[r²SCAN+rVV10] amorphous Hf70Al22Zr8 oxynitride with 30% N (remark: a learned potential made the glass; this method failed its lab check; its conductivities tend to be low): vibrational thermal conductivity at 600 K in the Allen–Feldman model = 0.975 W m-1 K-1
[r²SCAN+rVV10] Si₀.₃₈Al₀.₃₇Ca₀.₂₅O₁.₅₆₅ glass (remark: a learned potential made the glass; this method failed its lab check; its conductivities tend to be low): vibrational thermal conductivity at 100 K in the Allen–Feldman model = 0.473 W m-1 K-1, vibrational thermal conductivity at 150 K in the Allen–Feldman model = 0.665 W m-1 K-1, vibrational thermal conductivity at 200 K in the Allen–Feldman model = 0.796 W m-1 K-1, vibrational thermal conductivity at 250 K in the Allen–Feldman model = 0.888 W m-1 K-1, vibrational thermal conductivity at 400 K in the Allen–Feldman model = 1.04 W m-1 K-1, vibrational thermal conductivity at 500 K in the Allen–Feldman model = 1.09 W m-1 K-1
[r²SCAN+rVV10] HfLuOxNy glass (Hf:Lu = 87:13, O:N = 69:31) (remark: a learned potential made the glass; this method failed its lab check; its conductivities tend to be low): vibrational thermal conductivity at 100 K in the Allen–Feldman model = 0.417 W m-1 K-1, vibrational thermal conductivity at 150 K in the Allen–Feldman model = 0.560 W m-1 K-1, vibrational thermal conductivity at 200 K in the Allen–Feldman model = 0.669 W m-1 K-1, vibrational thermal conductivity at 250 K in the Allen–Feldman model = 0.749 W m-1 K-1, vibrational thermal conductivity at 400 K in the Allen–Feldman model = 0.878 W m-1 K-1, vibrational thermal conductivity at 500 K in the Allen–Feldman model = 0.919 W m-1 K-1
[r²SCAN+rVV10] In₀.₇₃Si₀.₁₄W₀.₁₃O₁.₇₆₅ glass (remark: a learned potential made the glass; this method failed its lab check; its conductivities tend to be low): vibrational thermal conductivity at 600 K in the Allen–Feldman model = 0.749 W m-1 K-1
[r²SCAN+rVV10] B–C–H glass (11 at.% B, 49 at.% C and 40 at.% H, density 1.410 g/cm³) (remark: a learned potential made the glass; this method failed its lab check; its conductivities tend to be low): vibrational thermal conductivity at 600 K in the Allen–Feldman model = 0.939 W m-1 K-1
[r²SCAN+rVV10] SiCaOxNy glass (Si:Ca = 71:29, O:N = 34:66) (remark: a learned potential made the glass; this method failed its lab check; its conductivities tend to be low): vibrational thermal conductivity at 600 K in the Allen–Feldman model = 1.21 W m-1 K-1
[r²SCAN+rVV10] Si₀.₇₄Ba₀.₁₅B₀.₁₁O₁.₇₉₅ glass (remark: a learned potential made the glass; this method failed its lab check; its conductivities tend to be low): vibrational thermal conductivity at 600 K in the Allen–Feldman model = 0.885 W m-1 K-1
[r²SCAN+rVV10] In₀.₀₉Sb₀.₂₇Se₀.₅₄S₀.₁ glass (remark: a learned potential made the glass; this method failed its lab check; its conductivities tend to be low): vibrational thermal conductivity at 100 K in the Allen–Feldman model = 0.154 W m-1 K-1, vibrational thermal conductivity at 150 K in the Allen–Feldman model = 0.164 W m-1 K-1, vibrational thermal conductivity at 200 K in the Allen–Feldman model = 0.168 W m-1 K-1, vibrational thermal conductivity at 250 K in the Allen–Feldman model = 0.170 W m-1 K-1, vibrational thermal conductivity at 400 K in the Allen–Feldman model = 0.173 W m-1 K-1, vibrational thermal conductivity at 500 K in the Allen–Feldman model = 0.173 W m-1 K-1
[r²SCAN+rVV10] amorphous Si12Te49Se39 (remark: a learned potential made the glass; this method failed its lab check; its conductivities tend to be low): vibrational thermal conductivity at 100 K in the Allen–Feldman model = 0.120 W m-1 K-1, vibrational thermal conductivity at 150 K in the Allen–Feldman model = 0.124 W m-1 K-1, vibrational thermal conductivity at 200 K in the Allen–Feldman model = 0.126 W m-1 K-1, vibrational thermal conductivity at 250 K in the Allen–Feldman model = 0.127 W m-1 K-1, vibrational thermal conductivity at 400 K in the Allen–Feldman model = 0.128 W m-1 K-1, vibrational thermal conductivity at 500 K in the Allen–Feldman model = 0.129 W m-1 K-1
[r²SCAN+rVV10] amorphous Al59Si24Li17 oxide (remark: a learned potential made the glass; this method failed its lab check; its conductivities tend to be low): vibrational thermal conductivity at 600 K in the Allen–Feldman model = 1.48 W m-1 K-1
[r²SCAN+rVV10] Si₀.₆₄Mg₀.₂₉Al₀.₀₇O₁.₆₇₅ glass (remark: a learned potential made the glass; this method failed its lab check; its conductivities tend to be low): vibrational thermal conductivity at 100 K in the Allen–Feldman model = 0.472 W m-1 K-1, vibrational thermal conductivity at 150 K in the Allen–Feldman model = 0.679 W m-1 K-1, vibrational thermal conductivity at 200 K in the Allen–Feldman model = 0.822 W m-1 K-1, vibrational thermal conductivity at 250 K in the Allen–Feldman model = 0.924 W m-1 K-1, vibrational thermal conductivity at 400 K in the Allen–Feldman model = 1.10 W m-1 K-1, vibrational thermal conductivity at 500 K in the Allen–Feldman model = 1.16 W m-1 K-1
[r²SCAN+rVV10] amorphous Si85Ti15 oxide (remark: a learned potential made the glass; this method failed its lab check; its conductivities tend to be low): vibrational thermal conductivity at 600 K in the Allen–Feldman model = 1.06 W m-1 K-1
[r²SCAN+rVV10] Zn₀.₆In₀.₃W₀.₁O₁.₃₅ glass (remark: a learned potential made the glass; this method failed its lab check; its conductivities tend to be low): vibrational thermal conductivity at 600 K in the Allen–Feldman model = 0.799 W m-1 K-1
[r²SCAN+rVV10] Si₀.₅₆Ge₀.₂₄Mg₀.₂O₁.₈ glass (remark: a learned potential made the glass; this method failed its lab check; its conductivities tend to be low): vibrational thermal conductivity at 100 K in the Allen–Feldman model = 0.442 W m-1 K-1, vibrational thermal conductivity at 150 K in the Allen–Feldman model = 0.597 W m-1 K-1, vibrational thermal conductivity at 200 K in the Allen–Feldman model = 0.698 W m-1 K-1, vibrational thermal conductivity at 250 K in the Allen–Feldman model = 0.767 W m-1 K-1, vibrational thermal conductivity at 400 K in the Allen–Feldman model = 0.886 W m-1 K-1, vibrational thermal conductivity at 500 K in the Allen–Feldman model = 0.928 W m-1 K-1
[r²SCAN+rVV10] In₀.₄₉Sn₀.₃₉Si₀.₁₂O₁.₇₅₅ glass (remark: a learned potential made the glass; this method failed its lab check; its conductivities tend to be low): vibrational thermal conductivity at 100 K in the Allen–Feldman model = 0.415 W m-1 K-1, vibrational thermal conductivity at 150 K in the Allen–Feldman model = 0.545 W m-1 K-1, vibrational thermal conductivity at 200 K in the Allen–Feldman model = 0.632 W m-1 K-1, vibrational thermal conductivity at 250 K in the Allen–Feldman model = 0.693 W m-1 K-1, vibrational thermal conductivity at 400 K in the Allen–Feldman model = 0.786 W m-1 K-1, vibrational thermal conductivity at 500 K in the Allen–Feldman model = 0.814 W m-1 K-1
[r²SCAN+rVV10] Ba₀.₃₇Zr₀.₃₂La₀.₃₁O₁.₄₇₅ glass (remark: a learned potential made the glass; this method failed its lab check; its conductivities tend to be low): vibrational thermal conductivity at 600 K in the Allen–Feldman model = 0.688 W m-1 K-1
[r²SCAN+rVV10] In₀.₆₆Al₀.₃₄O₁.₅ glass (remark: a learned potential made the glass; this method failed its lab check; its conductivities tend to be low): vibrational thermal conductivity at 600 K in the Allen–Feldman model = 0.896 W m-1 K-1
[r²SCAN+rVV10] amorphous Hf75Mg25 oxide (remark: a learned potential made the glass; this method failed its lab check; its conductivities tend to be low): vibrational thermal conductivity at 100 K in the Allen–Feldman model = 0.398 W m-1 K-1, vibrational thermal conductivity at 150 K in the Allen–Feldman model = 0.559 W m-1 K-1, vibrational thermal conductivity at 200 K in the Allen–Feldman model = 0.683 W m-1 K-1, vibrational thermal conductivity at 250 K in the Allen–Feldman model = 0.772 W m-1 K-1, vibrational thermal conductivity at 400 K in the Allen–Feldman model = 0.916 W m-1 K-1, vibrational thermal conductivity at 500 K in the Allen–Feldman model = 0.960 W m-1 K-1
[r²SCAN+rVV10] Ti₀.₆₁Ta₀.₃₃Nb₀.₀₆O₂.₁₉₅ glass (remark: a learned potential made the glass; this method failed its lab check; its conductivities tend to be low): vibrational thermal conductivity at 100 K in the Allen–Feldman model = 0.424 W m-1 K-1, vibrational thermal conductivity at 150 K in the Allen–Feldman model = 0.608 W m-1 K-1, vibrational thermal conductivity at 200 K in the Allen–Feldman model = 0.745 W m-1 K-1, vibrational thermal conductivity at 250 K in the Allen–Feldman model = 0.845 W m-1 K-1, vibrational thermal conductivity at 400 K in the Allen–Feldman model = 1.01 W m-1 K-1, vibrational thermal conductivity at 500 K in the Allen–Feldman model = 1.07 W m-1 K-1
[r²SCAN+rVV10] Te₀.₅Ge₀.₂₅Sb₀.₂₅ glass (remark: a learned potential made the glass; this method failed its lab check; its conductivities tend to be low): vibrational thermal conductivity at 600 K in the Allen–Feldman model = 0.162 W m-1 K-1
[r²SCAN+rVV10] amorphous Zr53La47 oxide (remark: a learned potential made the glass; this method failed its lab check; its conductivities tend to be low): vibrational thermal conductivity at 600 K in the Allen–Feldman model = 0.902 W m-1 K-1
[r²SCAN+rVV10] Ti₀.₆₈Nb₀.₁₈Al₀.₁₄O₂.₀₂ glass (remark: a learned potential made the glass; this method failed its lab check; its conductivities tend to be low): vibrational thermal conductivity at 100 K in the Allen–Feldman model = 0.502 W m-1 K-1, vibrational thermal conductivity at 150 K in the Allen–Feldman model = 0.741 W m-1 K-1, vibrational thermal conductivity at 200 K in the Allen–Feldman model = 0.916 W m-1 K-1, vibrational thermal conductivity at 250 K in the Allen–Feldman model = 1.04 W m-1 K-1, vibrational thermal conductivity at 400 K in the Allen–Feldman model = 1.25 W m-1 K-1, vibrational thermal conductivity at 500 K in the Allen–Feldman model = 1.32 W m-1 K-1
[r²SCAN+rVV10] carbon-hydrogen glass (60 at.% C and 40 at.% H, density 1.737 g/cm³) (remark: a learned potential made the glass; this method failed its lab check; its conductivities tend to be low): vibrational thermal conductivity at 600 K in the Allen–Feldman model = 1.30 W m-1 K-1
[r²SCAN+rVV10] Si₀.₆₃Ba₀.₃₇O₁.₆₃ glass (remark: a learned potential made the glass; this method failed its lab check; its conductivities tend to be low): vibrational thermal conductivity at 100 K in the Allen–Feldman model = 0.305 W m-1 K-1, vibrational thermal conductivity at 150 K in the Allen–Feldman model = 0.386 W m-1 K-1, vibrational thermal conductivity at 200 K in the Allen–Feldman model = 0.443 W m-1 K-1, vibrational thermal conductivity at 250 K in the Allen–Feldman model = 0.484 W m-1 K-1, vibrational thermal conductivity at 400 K in the Allen–Feldman model = 0.561 W m-1 K-1, vibrational thermal conductivity at 500 K in the Allen–Feldman model = 0.590 W m-1 K-1